Calculated properties

compound & symmetry & theory & result \\
\hline
Rh2ZrAl & P4/mmm, no. 123 & DFT-r2SCAN & Rh 4d partial density of states at the Fermi level per eV per Rh atom 0.36; Zr 4d partial density of states at the Fermi level per eV per Zr atom 0.91; Al 3p partial density of states at the Fermi level per eV per Al atom 0.17 \\
PrCrB4 & Pbam, no. 55 & DFT-r2SCAN & Pr 5d partial density of states at the Fermi level per eV per Pr atom 0.12; Cr 3d partial density of states at the Fermi level per eV per Cr atom 0.14; B 2p partial density of states at the Fermi level per eV per B atom 0.018 \\
La2MgIr4Si3 & P-4m2, no. 115 & DFT-r2SCAN & La 5d partial density of states at the Fermi level per eV per La atom 0.96; La 4f partial density of states at the Fermi level per eV per La atom 0.10; Ir 5d partial density of states at the Fermi level per eV per Ir atom 0.47; Si 3p partial density of states at the Fermi level per eV per Si atom 0.56 \\
HfRh4Zn2Sn & P4/mmm & DFT-r2SCAN & Hf 5d partial density of states at the Fermi level per eV per Hf atom 0.14; Rh 4d partial density of states at the Fermi level per eV per Rh atom 0.21; Zn 3d partial density of states at the Fermi level per eV per Zn atom 0.004; Sn 5s partial density of states at the Fermi level per eV per Sn atom 0.030; Sn 5p partial density of states at the Fermi level per eV per Sn atom 0.18 \\
Ca2AgSn2 & P4/mbm & DFT-r2SCAN & Ca 3d partial density of states at the Fermi level per eV per Ca atom 0.25; Ag 4d partial density of states at the Fermi level per eV per Ag atom 0.072; Sn 5s partial density of states at the Fermi level per eV per Sn atom 0.037; Sn 5p partial density of states at the Fermi level per eV per Sn atom 0.40 \\
YScNiZn & F-43m, no. 216 & DFT-r2SCAN & Y 4d partial density of states at the Fermi level per eV per Y atom 0.60; Sc 3d partial density of states at the Fermi level per eV per Sc atom 0.60; Ni 3d partial density of states at the Fermi level per eV per Ni atom 0.45; Zn 3d partial density of states at the Fermi level per eV per Zn atom 0.010 \\
Ba2Pt4AuAs3 & P-4m2, no. 115 & DFT-r2SCAN & Ba 5d partial density of states at the Fermi level per eV per Ba atom 0.33; Pt 5d partial density of states at the Fermi level per eV per Pt atom 0.39; Au 5d partial density of states at the Fermi level per eV per Au atom 0.11; As 4s partial density of states at the Fermi level per eV per As atom 0.042; As 4p partial density of states at the Fermi level per eV per As atom 0.44 \\
CeSmN2 & R-3m, no. 166 & DFT-r2SCAN & Ce 5d partial density of states at the Fermi level per eV per Ce atom 0.17; Ce 4f partial density of states at the Fermi level per eV per Ce atom 1.55; Sm 5d partial density of states at the Fermi level per eV per Sm atom 0.27; N 2p partial density of states at the Fermi level per eV per N atom 0.032 \\